crystal; symmetry; theory; result; experiment
CaIn₇; Fm-3m; r2SCAN, harmonic; "r2SCAN phonon entropy Sph(298 K) 428.8 J/(mol K); max. phonon frequency at q = 0 (r2SCAN, without NAC) 183 1/cm; r²SCAN minimum phonon frequency (negative if imaginary, otherwise set to 0) 0 1/cm; lowest Γ-point optical phonon frequency (r2SCAN, negative if imaginary) 16 1/cm; r2SCAN phonon frequency averaged over all modes 77 1/cm; zero-point energy (ZPE) calculated with r2SCAN 14.3 meV/atom"; -
Mn₃Co₃Ga₂; Pmmm; r2SCAN, harmonic; "r2SCAN phonon entropy Sph(298 K) 234.4 J/(mol K); max. phonon frequency at q = 0 (r2SCAN, without NAC) 282 1/cm; r²SCAN minimum phonon frequency (negative if imaginary, otherwise set to 0) 0 1/cm; lowest Γ-point optical phonon frequency (r2SCAN, negative if imaginary) 126 1/cm; r2SCAN phonon frequency averaged over all modes 191 1/cm; zero-point energy (ZPE) calculated with r2SCAN 35.5 meV/atom"; -
Mn₂CoAl₂B₂; Cmmm; r2SCAN, harmonic; "r2SCAN phonon entropy Sph(298 K) 121.8 J/(mol K); max. phonon frequency at q = 0 (r2SCAN, without NAC) 838 1/cm; r²SCAN minimum phonon frequency (negative if imaginary, otherwise set to 0) 0 1/cm; lowest Γ-point optical phonon frequency (r2SCAN, negative if imaginary) 157 1/cm; r2SCAN phonon frequency averaged over all modes 360 1/cm; zero-point energy (ZPE) calculated with r2SCAN 67.0 meV/atom"; -
Sc4Zn3In; R-3m; r2SCAN, harmonic; "r2SCAN phonon entropy Sph(298 K) 286.4 J/(mol K); max. phonon frequency at q = 0 (r2SCAN, without NAC) 223 1/cm; r²SCAN minimum phonon frequency (negative if imaginary, otherwise set to 0) 0 1/cm; lowest Γ-point optical phonon frequency (r2SCAN, negative if imaginary) 90 1/cm; r2SCAN phonon frequency averaged over all modes 152 1/cm; zero-point energy (ZPE) calculated with r2SCAN 28.2 meV/atom"; -
CdIn₇; Fm-3m; r2SCAN, harmonic; "r2SCAN phonon entropy Sph(298 K) 471.2 J/(mol K); max. phonon frequency at q = 0 (r2SCAN, without NAC) 119 1/cm; r²SCAN minimum phonon frequency (negative if imaginary, otherwise set to 0) 0 1/cm; lowest Γ-point optical phonon frequency (r2SCAN, negative if imaginary) 21 1/cm; r2SCAN phonon frequency averaged over all modes 61 1/cm; zero-point energy (ZPE) calculated with r2SCAN 11.3 meV/atom"; -
LiTiO2; P-4m2; r2SCAN, harmonic; "r2SCAN phonon entropy Sph(298 K) 62.8 J/(mol K); max. phonon frequency at q = 0 (r2SCAN, without NAC) 653 1/cm; r²SCAN minimum phonon frequency (negative if imaginary, otherwise set to 0) 0 1/cm; lowest Γ-point optical phonon frequency (r2SCAN, negative if imaginary) 156 1/cm; r2SCAN phonon frequency averaged over all modes 367 1/cm; zero-point energy (ZPE) calculated with r2SCAN 68.2 meV/atom"; -
ErCu₄Ge₂; P4₂/mnm; r2SCAN, harmonic; "r2SCAN phonon entropy Sph(298 K) 251.3 J/(mol K); max. phonon frequency at q = 0 (r2SCAN, without NAC) 250 1/cm; r²SCAN minimum phonon frequency (negative if imaginary, otherwise set to 0) 0 1/cm; lowest Γ-point optical phonon frequency (r2SCAN, negative if imaginary) 67 1/cm; r2SCAN phonon frequency averaged over all modes 149 1/cm; zero-point energy (ZPE) calculated with r2SCAN 27.6 meV/atom"; -
La₂Zn₃Ge₆; Cmcm; r2SCAN, harmonic; "r2SCAN phonon entropy Sph(298 K) 409 J/(mol K); max. phonon frequency at q = 0 (r2SCAN, without NAC) 246 1/cm; r²SCAN minimum phonon frequency (negative if imaginary, otherwise set to 0) 0 1/cm; lowest Γ-point optical phonon frequency (r2SCAN, negative if imaginary) 60 1/cm; r2SCAN phonon frequency averaged over all modes 140 1/cm; zero-point energy (ZPE) calculated with r2SCAN 26.0 meV/atom"; -
HfN; P63/mmc; r2SCAN, harmonic; "r2SCAN phonon entropy Sph(298 K) 42.0 J/(mol K); max. phonon frequency at q = 0 (r2SCAN, without NAC) 585 1/cm; r²SCAN minimum phonon frequency (negative if imaginary, otherwise set to 0) 0 1/cm; lowest Γ-point optical phonon frequency (r2SCAN, negative if imaginary) 81 1/cm; r2SCAN phonon frequency averaged over all modes 339 1/cm; zero-point energy (ZPE) calculated with r2SCAN 63.1 meV/atom"; HfN (Fm-3m): standard entropy = 45.66 J/(mol K) (298 K)
Cu₂SnSe₂S; Cmc2₁; r2SCAN, harmonic; "r2SCAN phonon entropy Sph(298 K) 223.8 J/(mol K); max. phonon frequency at q = 0 (r2SCAN, without NAC) 285 1/cm; r²SCAN minimum phonon frequency (negative if imaginary, otherwise set to 0) 0 1/cm; lowest Γ-point optical phonon frequency (r2SCAN, negative if imaginary) 45 1/cm; r2SCAN phonon frequency averaged over all modes 152 1/cm; zero-point energy (ZPE) calculated with r2SCAN 28.3 meV/atom"; -
RbSn₃; P6₃/mmc; r2SCAN, harmonic; "r2SCAN phonon entropy Sph(298 K) 216.4 J/(mol K); max. phonon frequency at q = 0 (r2SCAN, without NAC) 156 1/cm; r²SCAN minimum phonon frequency (negative if imaginary, otherwise set to 0) 0 1/cm; lowest Γ-point optical phonon frequency (r2SCAN, negative if imaginary) 16 1/cm; r2SCAN phonon frequency averaged over all modes 74 1/cm; zero-point energy (ZPE) calculated with r2SCAN 13.7 meV/atom"; -
Zr₆Co₂N; P2₁/c; r2SCAN, harmonic; "r2SCAN phonon entropy Sph(298 K) 281.7 J/(mol K); max. phonon frequency at q = 0 (r2SCAN, without NAC) 499 1/cm; r²SCAN minimum phonon frequency (negative if imaginary, otherwise set to 0) 0 1/cm; lowest Γ-point optical phonon frequency (r2SCAN, negative if imaginary) 82 1/cm; r2SCAN phonon frequency averaged over all modes 190 1/cm; zero-point energy (ZPE) calculated with r2SCAN 35.4 meV/atom"; -
NiPdSi2; Pmc21; r2SCAN, harmonic; "r2SCAN phonon entropy Sph(298 K) 104.0 J/(mol K); max. phonon frequency at q = 0 (r2SCAN, without NAC) 397 1/cm; r²SCAN minimum phonon frequency (negative if imaginary, otherwise set to 0) 0 1/cm; lowest Γ-point optical phonon frequency (r2SCAN, negative if imaginary) 116 1/cm; r2SCAN phonon frequency averaged over all modes 233 1/cm; zero-point energy (ZPE) calculated with r2SCAN 43.3 meV/atom"; -
TiNi8Ga3; Pmma; r2SCAN, harmonic; "r2SCAN phonon entropy Sph(298 K) 343 J/(mol K); max. phonon frequency at q = 0 (r2SCAN, without NAC) 295 1/cm; r²SCAN minimum phonon frequency (negative if imaginary, otherwise set to 0) 0 1/cm; lowest Γ-point optical phonon frequency (r2SCAN, negative if imaginary) 101 1/cm; r2SCAN phonon frequency averaged over all modes 195 1/cm; zero-point energy (ZPE) calculated with r2SCAN 36.3 meV/atom"; -
LaIr2Ge2; P4/nmm; r2SCAN, harmonic; "r2SCAN phonon entropy Sph(298 K) 187.5 J/(mol K); max. phonon frequency at q = 0 (r2SCAN, without NAC) 262 1/cm; r²SCAN minimum phonon frequency (negative if imaginary, otherwise set to 0) 0 1/cm; lowest Γ-point optical phonon frequency (r2SCAN, negative if imaginary) 61 1/cm; r2SCAN phonon frequency averaged over all modes 143 1/cm; zero-point energy (ZPE) calculated with r2SCAN 26.5 meV/atom"; -
ZnSc₄N₃; P6₃/mmc; r2SCAN, harmonic; "r2SCAN phonon entropy Sph(298 K) 166.4 J/(mol K); max. phonon frequency at q = 0 (r2SCAN, without NAC) 599 1/cm; r²SCAN minimum phonon frequency (negative if imaginary, otherwise set to 0) 0 1/cm; lowest Γ-point optical phonon frequency (r2SCAN, negative if imaginary) 34 1/cm; r2SCAN phonon frequency averaged over all modes 321 1/cm; zero-point energy (ZPE) calculated with r2SCAN 59.7 meV/atom"; -
ordered CuAlTe₀.₅Se₁.₅; C2; r2SCAN, harmonic; "r2SCAN phonon entropy Sph(298 K) 137.6 J/(mol K); max. phonon frequency at q = 0 (r2SCAN, without NAC) 359 1/cm; r²SCAN minimum phonon frequency (negative if imaginary, otherwise set to 0) 0 1/cm; lowest Γ-point optical phonon frequency (r2SCAN, negative if imaginary) 63 1/cm; r2SCAN phonon frequency averaged over all modes 178 1/cm; zero-point energy (ZPE) calculated with r2SCAN 33.2 meV/atom"; -
Na3HgF7; Cm; r2SCAN, harmonic; "r2SCAN phonon entropy Sph(298 K) 324 J/(mol K); max. phonon frequency at q = 0 (r2SCAN, without NAC) 435 1/cm; lowest Γ-point optical phonon frequency (r2SCAN, negative if imaginary) 72 1/cm; r2SCAN phonon frequency averaged over all modes 213 1/cm; zero-point energy (ZPE) calculated with r2SCAN 39.5 meV/atom; highest phonon frequency calculated with r2SCAN 461 1/cm"; -
CaSn₅O₁₁; Cmcm; r2SCAN, harmonic; "r2SCAN phonon entropy Sph(298 K) 338 J/(mol K); max. phonon frequency at q = 0 (r2SCAN, without NAC) 809 1/cm; r²SCAN minimum phonon frequency (negative if imaginary, otherwise set to 0) 0 1/cm; lowest Γ-point optical phonon frequency (r2SCAN, negative if imaginary) 43 1/cm; r2SCAN phonon frequency averaged over all modes 359 1/cm; zero-point energy (ZPE) calculated with r2SCAN 66.8 meV/atom"; -
AlB2-type yttrium diboride (YB2); -; r2SCAN, harmonic; "r2SCAN phonon entropy Sph(298 K) 46.2 J/(mol K); max. phonon frequency at q = 0 (r2SCAN, without NAC) 613 1/cm; r²SCAN minimum phonon frequency (negative if imaginary, otherwise set to 0) 0 1/cm; lowest Γ-point optical phonon frequency (r2SCAN, negative if imaginary) 351 1/cm; r2SCAN phonon frequency averaged over all modes 405 1/cm; zero-point energy (ZPE) calculated with r2SCAN 75.3 meV/atom"; -
Sr₄MoO₆; R-3c; harmonic phonons (r2SCAN, with PBEsol+U's Born charges); "r2SCAN phonon entropy Sph(298 K) 272 J/(mol K); CV(298 K) from r2SCAN harmonic phonons 233 J/(mol K); max. phonon frequency at q = 0 (r2SCAN, without NAC) 600 1/cm; r²SCAN minimum phonon frequency (negative if imaginary, otherwise set to 0) 0 1/cm; lowest Γ-point optical phonon frequency (r2SCAN, negative if imaginary) 79 1/cm; r2SCAN phonon frequency averaged over all modes 268 1/cm"; -
Zr₄FeN₂; Cmcm; r2SCAN, harmonic; "r2SCAN phonon entropy Sph(298 K) 169.4 J/(mol K); max. phonon frequency at q = 0 (r2SCAN, without NAC) 490 1/cm; r²SCAN minimum phonon frequency (negative if imaginary, otherwise set to 0) 0 1/cm; lowest Γ-point optical phonon frequency (r2SCAN, negative if imaginary) 76 1/cm; r2SCAN phonon frequency averaged over all modes 260 1/cm; zero-point energy (ZPE) calculated with r2SCAN 48.3 meV/atom"; -
Rh₃Sn; P6₃/mmc; r2SCAN, harmonic; "r2SCAN phonon entropy Sph(298 K) 140.0 J/(mol K); max. phonon frequency at q = 0 (r2SCAN, without NAC) 239 1/cm; r²SCAN minimum phonon frequency (negative if imaginary, otherwise set to 0) 0 1/cm; lowest Γ-point optical phonon frequency (r2SCAN, negative if imaginary) 63 1/cm; r2SCAN phonon frequency averaged over all modes 151 1/cm; zero-point energy (ZPE) calculated with r2SCAN 28.0 meV/atom"; -
Li₅Zn₂Ni₃In₅O₁₅; Cmcm; harmonic phonons (r2SCAN, with PBEsol+U's Born charges); "r2SCAN phonon entropy Sph(298 K) 630 J/(mol K); CV(298 K) from r2SCAN harmonic phonons 612 J/(mol K); max. phonon frequency at q = 0 (r2SCAN, without NAC) 608 1/cm; r²SCAN minimum phonon frequency (negative if imaginary, otherwise set to 0) 0 1/cm; lowest Γ-point optical phonon frequency (r2SCAN, negative if imaginary) 33 1/cm; r2SCAN phonon frequency averaged over all modes 308 1/cm"; -